Calculated properties

When monoclinic Nb2BiS6 (No. 12) (-1.5% biaxial strain in the (001) plane) is calculated with DFT-LDA, the density of states within about 0.2 eV of the Fermi level is 0.211 states/eV per atom. When monoclinic Li4PbNiO6 (No. 5) is calculated with r2SCAN+U, the energy above hull is 26 meV/atom, the density is 5.67 g/cm³ and the formation energy with spin-orbit coupling is -1.586 eV/atom. When amorphous Ta0.75Ba0.13Ge0.12O2.245 is calculated with r2SCAN meta-GGA (remark: a learned potential made the glass), the static dielectric constant is 16.095. We ran r2SCAN meta-GGA on Ca2Pt4AgGa3 (P-4m2) (remark: metallic, and in good metals electrons carry most of the heat) and found that its bulk over shear modulus is 3.95, its longitudinal sound speed is 3.88 km/s, its transverse sound speed is 1.69 km/s, its mean sound speed is 1.90 km/s, its Debye temperature is 213 K and its minimum lattice thermal conductivity is 0.57 W/(m K). When CsTlMnCl4 (P21/m) is calculated with r2SCAN+U+rVV10, the electron mass (along a) is 0.57 m_e, the electron mass (along b) is 0.60 m_e and the electron mass (normal to the ab plane) is 11 m_e. When orthorhombic Cs2Al2As2O7 (No. 44) is calculated with HSE06 hybrid DFT, the calculated least direct gap is 4.94 eV and the calculated band gap with spin-orbit coupling is 4.85 eV. When monoclinic C5H9Br3O2 (No. 11) is calculated with r2SCAN+rVV10, the mean Bader basin volume (C) is 7.6 Å³, the mean Bader basin volume (H) is 6.1 Å³, the mean Bader basin volume (O) is 13.3 Å³ and the mean Bader basin volume (Br) is 33.1 Å³. When conduction electrons in rhombohedral CdZnSeS (No. 160) is calculated with HSE06 + spin-orbit coupling, the highest power factor over relaxation time (300 K) is 1.6 ×10¹⁰ W/(m K² s), the highest power factor over relaxation time (600 K) is 4.3 ×10¹⁰ W/(m K² s) and the highest power factor over relaxation time (900 K) is 7.7 ×10¹⁰ W/(m K² s). We ran PET-OMAD-S+D3(BJ) (machine-learned potential) on GaPS2Se2 (C2) (remark: doubtful: it relaxed to a cell whose proportions differ from the given one's by over 8%) and found that its shear modulus (Hill average) is 22.16 GPa, its Young's modulus (Hill average) is 53.51 GPa, its Poisson's ratio (Hill average) is 0.207, its longitudinal speed of sound in a polycrystal is 3.824 km/s, its transverse speed of sound in a polycrystal is 2.324 km/s and its elastic Debye temperature is 273.8 K. When trigonal YGaSn (No. 156) is calculated with r2SCAN meta-GGA, the colour CIELAB (L*) is 76, the colour CIELAB (a*) is 3, the colour CIELAB (b*) is -2 and the colour CIELAB (C*) is 4. We ran SevenNet-l3i5+D3(BJ) (machine-learned potential) on monoclinic K2Fe2AlGaH12 (No. 5) (remark: doubtful: it relaxed to a cell whose proportions differ from the given one's by over 8%) and found that its formation energy is -0.19 eV/atom. We ran r2SCAN+rVV10 on monoclinic C8H13N3O5 (No. 4) and found that its bulk modulus is 12 GPa. When amorphous In80W20 oxide is calculated with r2SCAN+rVV10 (remark: a learned potential made the glass), the mean Born charge (In) is 3.38 e, the mean Born charge (O) is -2.12 e and the mean Born charge (W) is 5.55 e. We ran r2SCAN meta-GGA on MnAl3Ge (Cm) and found that its largest atomic moment is 3.34 μB, its magnetisation is 0.00 T, its size of the spin polarisation at Fermi level is 0.00 % and its lead of parallel spins over the best other order is -83 meV per magnetic atom. When ZrSe2/PtSTe bilayer is calculated with r2SCAN+rVV10 with HSE06 band edges (remark: unreliable, as it has next to no gap), the electron barrier from the lower sheet into the upper is -0.955 eV. When tetragonal BaO2 is calculated with HSE06 hybrid DFT, the calculated least direct gap is 3.82 eV and the calculated band gap with spin-orbit coupling is 3.81 eV. We ran r2SCAN meta-GGA on the (100) surface plane of cubic Mg4P6N12S (No. 217) (half a layer of P termination above 2 Mg, from the bulk band edges) and found that its surface ionization energy is 6.39 eV. We ran HSE06 + spin-orbit coupling on holes in monoclinic Zn(N3)2 (No. 14) and found that its Seebeck coefficient at 900 K (doping 1e+18 per cm³) is 806 μV/K, its Seebeck coefficient at 900 K (doping 1e+19 per cm³) is 608 μV/K, its Seebeck coefficient at 900 K (doping 1e+20 per cm³) is 410 μV/K and its Seebeck coefficient at 900 K (doping 1e+21 per cm³) is 217 μV/K. When rhombohedral Zr3O(0001) deposited on orthorhombic LaRh(010) is calculated with r2SCAN+rVV10, the work of separation is 2.63 J/m², the shortest distance across is 2.60 Å and the contact potential is 1.57 eV. We ran HSE06 + spin-orbit coupling on electrons in CaAg2PdF6 (C2/m) (remark: The electrons are so heavy that they may hop rather than move in bands, which the calculation assumes) and found that its Seebeck coefficient at 300 K (doping 1e+18 per cm³) is -812 μV/K, its Seebeck coefficient at 300 K (doping 1e+19 per cm³) is -614 μV/K, its Seebeck coefficient at 300 K (doping 1e+20 per cm³) is -415 μV/K and its Seebeck coefficient at 300 K (doping 1e+21 per cm³) is -214 μV/K. We ran r2SCAN meta-GGA on orthorhombic SrRh2B2 (No. 70) and found that its mean on site force constant (Sr) is 90 N/m, its mean on site force constant (Rh) is 252 N/m and its mean on site force constant (B) is 163 N/m. We ran GGA-PBEsol on tetragonal VGeO4 (No. 82) (-2% uniaxial strain along [001]) and found that its lowest optical phonon at the zone centre (negative if imaginary) is 118.8 cm⁻¹. When orthorhombic Sc4O4S3 (No. 38) is calculated with r2SCAN meta-GGA, the strongest infrared line is 396 cm-1, the strongest infrared line's intensity is 3152 km/mol, the total infrared intensity is 11117 km/mol and the highest polar longitudinal frequency is 624 cm-1. We ran optB88-vdW on tetragonal CaPdGa2Pb (No. 107) and found that its bulk modulus is 50 GPa. We ran r2SCAN meta-GGA on orthorhombic Zr2CoIr (No. 38) and found that its states at Fermi level with spin-orbit coupling is 0.70 per eV per atom and its cohesive energy with spin-orbit coupling is 6.11 eV/atom. We ran r2SCAN meta-GGA on tetragonal CaNiPb (No. 129) and found that its density of states within about 0.2 eV of the Fermi level is 0.755 states/eV per atom. When cubic LiGa(100)/orthorhombic Ag2SO4(001) is calculated with r2SCAN+rVV10 with HSE06 band edges (remark: this method failed a lab check: a barrier's change between two metals on one substrate), the electron barrier is 0.841 eV and the hole barrier is 2.32 eV. We ran r2SCAN + spin-orbit coupling on monoclinic Y2NICl2 (No. 12) and found that its valence spin splitting is 0.00 meV, its valence spin splitting coefficient α is 0.00 eV Å, its conduction spin splitting is 0.00 meV and its conduction spin splitting coefficient α is 0.00 eV Å. We ran r2SCAN meta-GGA on tetragonal Ba2LaB18 (No. 123) and found that its states at the Fermi level is 0.059 per eV per atom. When cubic Cs4CaCr3I12 (No. 204) is calculated with r2SCAN+rVV10, the formation energy is -1.26 eV/atom. When monoclinic MgBeZn4S6 (No. 8) (-2% uniaxial strain along [100]) is calculated with r2SCAN meta-GGA, the hole mass (harmonic mean over directions) is 0.612 m_e, the energy relative to the unstrained cell is 2.377 meV/atom and the uniaxial stress, positive in tension is -1.899 GPa. When monoclinic C2H10N2O12S4Zn3 (No. 15) is calculated with r2SCAN+rVV10, the energy above hull is 151 meV/atom, the cohesive energy is 4.01 eV/atom and the density is 2.78 g/cm³.